Crystal; Symmetry; Case; Method; Remark; Result
Ge1 Li2 S4 Zn1; Pc; positive charge carriers (holes); r²SCAN + SOC; -; "highest power factor over relaxation time (300 K) 10 ×10¹⁰ W/(m K² s); highest power factor over relaxation time (600 K) 22 ×10¹⁰ W/(m K² s); highest power factor over relaxation time (900 K) 27 ×10¹⁰ W/(m K² s)"
K2C2O4·H2O; C2/c; positive charge carriers (holes); HSE06 + SOC; The holes are so heavy that they may hop rather than move in bands, which the calculation assumes; "Seebeck coefficient at 300 K (doping 1e+18 per cm³) 778 μV/K; Seebeck coefficient at 300 K (doping 1e+19 per cm³) 579 μV/K; Seebeck coefficient at 300 K (doping 1e+20 per cm³) 381 μV/K; Seebeck coefficient at 300 K (doping 1e+21 per cm³) 186 μV/K"
Al1 C4 Zr6; Cmcm; -; r2SCAN; -; "electrons per atom (filled shells, Zr 4d) 2.8; electrons per atom (filled shells, Al 3p) 2.4; band centre from the Fermi level (filled shells, Al 3p) -1.78 eV; electrons per atom (filled shells, C 2p) 3.3; band centre from the Fermi level (filled shells, C 2p) -2.78 eV"
O4 S3 Y4; Amm2; at 4.5 gigapascals; SCAN; -; hole mass (harmonic mean over directions) 0.912 m_e
As3 O9 Y1; Cc; -; r2SCAN; signs depend on the cell's orientation; "piezoelectric strain coefficient (d11) 0.0 pC/N; piezoelectric strain coefficient (d12) -2.7 pC/N; piezoelectric strain coefficient (d13) -1.7 pC/N; piezoelectric strain coefficient (d15) -0.3 pC/N; piezoelectric strain coefficient (d24) 9.9 pC/N; piezoelectric strain coefficient (d26) 2.1 pC/N"
Nb8 Ni2 Pd1 Sb4; I-42m; B_i center; r2SCAN; -; "binding energy of one added B atom -0.94 eV; volume that one added B atom takes up 11.9 Å³; change of the cell's net moment with one B atom added 0.00 μB"
ordered ZnTe0.75Se0.25; I-42m; -; r²SCAN's harmonic phonons, and in part a learned potential's expansion of a structure that it relaxed and DFT didn't; -; "zero-point shift of the gap, with r2SCAN's phonons -60 meV; shift of the gap at 300 K from the static crystal's, with r2SCAN's phonons -148 meV; change of the gap with temperature near 300 K, with r2SCAN's phonons -0.422 meV/K"
SrTi0.5Ru0.5O3; Pm-3m; random alloy; r2SCAN; -; formation energy -2.76 eV per atom
As2 Fr2 V1; Ibam; -; r²SCAN+rVV10; -; "electron density of states mass 0.95 m_e; effective density of conduction states at 300 K 2.3e+19 per cm³; distance to the next conduction band of its spin 0.73 eV; hole mass 0.28 m_e; hole density of states mass 2.1 m_e; effective density of valence states at 300 K 7.8e+19 per cm³"
Cr1 P4 Ta1; Cm; -; r2SCAN; -; resistivity times mean free path along worst axis 76.4 ×10⁻¹⁶ Ω m²
Ag2 Mg1 Se4 Si1; I-42m; -; r²SCAN+rVV10; -; "highest phonon frequency 437 cm-1; highest longitudinal phonon frequency at gamma 437 cm-1; mean phonon frequency 166 cm-1; Debye temperature of the mean phonon frequency 318 K; widest phonon gap 102 cm-1; zero point energy 30.9 meV/atom"
strontium cyanamide; I4/mcm; -; r²SCANh; -; static dielectric constant 10.2
CdBe5S4Te2; P3m1; -; r2SCAN; -; lowest optical phonon at the zone centre (negative if imaginary) 39.35 cm⁻¹
In2V2O7; Fd-3m; -; r²SCAN+U; -; magnetisation 0.20 T
SnS; P-1; -; r²SCAN + SOC; The undoped crystal's own electrons and holes change the coefficient by 10 μV/K or more up to 10¹⁸ per cm³ at 900 K, and the second set's often at heavier doping and lower temperature too. Those values hang on the gap, and on giving electrons and holes the same relaxation time. r2SCAN usually makes a gap too narrow. HSE06 gives these bands a gap of 0.99 eV; "undoped conductivity over relaxation time (best conducting, 600 K) 0.0059 ×10¹⁸ per Ω m s; undoped conductivity over relaxation time (best conducting, 900 K) 0.13 ×10¹⁸ per Ω m s; undoped conductivity over relaxation time (second, 600 K) 0.0033 ×10¹⁸ per Ω m s; undoped conductivity over relaxation time (second, 900 K) 0.067 ×10¹⁸ per Ω m s; undoped conductivity over relaxation time (third, 600 K) 0.0015 ×10¹⁸ per Ω m s; undoped conductivity over relaxation time (third, 900 K) 0.032 ×10¹⁸ per Ω m s"
Cr1 La1 S3; Pnma; T/K = 300; r2SCAN; -; "lattice thermal conductivity (a) 3.5 W/(m K); lattice thermal conductivity (b) 7.7 W/(m K); lattice thermal conductivity (c) 3.9 W/(m K)"
Ca2 Pt1 Si1; P21/m; -; r2SCAN; -; volume 24.6 Å³ per atom
Ba4 Mn3 Nd1 O12; R-3m; T/K = 300; r²SCAN+U; -; "frequency below which heat is carried in 100 nm grains (50%) 87 cm-1; frequency below which heat is carried in 100 nm grains (90%) 323 cm-1"
hexagonal MoTe2 (0001) covered by fcc Cu (100); -; -; r²SCAN+rVV10; this method failed a lab check: work of separation; work of separation 1.06 J/m²
Cu1 In5 Pd6; C2/m; neutral Cu_In center (site 3 of 3), simulation box of 24 atoms; r²SCAN+D3(BJ); -; density of states within about 0.4 eV of the Fermi level 0.361 states/eV per atom
As1 La4 N1 Sb2; P2/m; -; r2SCAN; -; "density 6.273 g/cm³; mean distance to the nearest neighbour 2.914 Å; lattice constant a 7.434 Å; lattice constant b 4.382 Å; lattice constant c 7.627 Å; β of the conventional cell 108.9 °"
molybdenum(VI) oxide-II; -; Li_i center; r²SCAN+rVV10 with HSE06 band edges; further charges may be stable; "zero phonon line (hole capture at charge 0) 2.69 eV; mean phonon energy (hole capture at charge 0) 75 meV"
Ba4 O12 Sr1 Ta3; Im-3m; -; r2SCAN; -; "permittivity at 633 nm (ε1) 2.9; permittivity at 633 nm (ε2) 0.35"
K1 Rb1 S1 Se2 Sn1; P-1; -; r²SCAN+rVV10; -; "hole mass (at 3° from a) 1.7 m_e; hole mass (at 9° from the normal to the ab plane) 5.3 m_e; hole mass (at 2° from the normal to the ac plane) 18 m_e"
gallium antimonide; -; (v_Sb + Ga_Sb) complex; HSE06; "Ga_Sb–v_Sb(-3) can rearrange into a lower defect; the host may rearrange around Ga_Sb–v_Sb(-3); Ga_Sb–v_Sb can rearrange into a lower defect"; net spin moment (charge -3) 0 μB
Al3 As3 B1 Sb1; P3m1; -; PBEsol; -; formation energy -0.02 eV per atom
LiCrSi2O6; P21/c; -; r²SCAN+U; -; "electrons per atom (filled shells, Cr 3d) 4.0; band centre from the valence band top (filled shells, Cr 3d) -2.03 eV; electrons per atom (filled shells, Si 3p) 0.9; band centre from the valence band top (filled shells, Si 3p) -5.29 eV; electrons per atom (filled shells, O 2p) 5.2; band centre from the valence band top (filled shells, O 2p) -3.53 eV"
boron silicon sodium oxide glass (Si/(B+Si+Na) = 0.22, Na/(B+Si+Na) = 0.08); -; -; r²SCAN+rVV10; "a learned potential made the glass; this method failed its lab check; its conductivities tend to be low"; "Allen-Feldman thermal conductivity (100 K) 0.329 W/(m K); Allen-Feldman thermal conductivity (150 K) 0.440 W/(m K); Allen-Feldman thermal conductivity (200 K) 0.527 W/(m K); Allen-Feldman thermal conductivity (250 K) 0.597 W/(m K); Allen-Feldman thermal conductivity (400 K) 0.748 W/(m K); Allen-Feldman thermal conductivity (500 K) 0.816 W/(m K)"
Bi(HSeO3)(SeO3); Cc; -; r²SCAN shifted to the HSE06 gap + SOC; -; "onset of direct absorption at 1 per μm 4.30 eV; calculated onset above band gap 0.18 eV; onset of direct absorption at 10 per μm 4.56 eV; direct absorption at 589 nm 0.00 per μm; efficiency of an ideal solar cell 0.5 μm thick by direct absorption 0.0 %"
Mn1 Ni5 Rh4; C2/m; -; r2SCAN; -; "states at the Fermi level per eV per atom of its element (Mn 3d) 0.60; states at the Fermi level per eV per atom of its element (Ni 3d) 0.98; states at the Fermi level per eV per atom of its element (Rh 4d) 1.17"
BiNbO4; C2/c; gap: HSE06, wavelength: 450, thickness: 500; r²SCAN with independent particles and HSE06's gap, at 450 nm; -; "refractive index at 450 nm, if that lies below the direct gap 2.60; birefringence at 450 nm, if that lies below the direct gap 0.247"
Al1 Ga2 P1 Se3; Cm; -; MS2; -; calculated band gap 1.00 eV